DFT results

1. tetragonal Al4Ga2P3Sb3 (space group No. 115), -3.6% biaxial strain in the (001) plane: rMGGAC m_e* 0.29 m_0
2. hexagonal BCNa (space group No. 194): PBEsol m_e* 0.40 m_0